Simulation summary

r2SCAN+rVV10 run on trigonal Al2B2N3As (P3m1) finished: volume of the conventional unit cell = 104.6 Å³, number of atoms in the cell = 8